DFT results

crystal & theory & remark & pressure [GPa] \\
\hline
a-B$_{78}$N$_{22}$ (2.094 g/cc) & r²SCAN+rVV10 & a learned potential made the glass; the alloy has partly unmixed & -2.2 \\
a-Si–C–H (38 at.% Si, 53 at.% C and 9 at.% H, 2.538 g/cc) & r²SCAN+rVV10 & a learned potential made the glass & -6.0 \\
a-Si–C–N–H (13 at.% Si, 43 at.% C, 15 at.% N and 29 at.% H, 1.940 g/cc) & r²SCAN+rVV10 & a learned potential made the glass & 1.0 \\
a-C–H (59 at.% C and 41 at.% H, 1.718 g/cc) & r²SCAN+rVV10 & a learned potential made the glass & 3.3 \\
a-B$_{0.57}$Si$_{0.43}$ (2.421 g/cc) & r²SCAN+rVV10 & a learned potential made the glass & -2.5 \\
a-Si$_{0.73}$C$_{0.27}$ (2.223 g/cc) & r²SCAN+rVV10 & a learned potential made the glass & -6.5 \\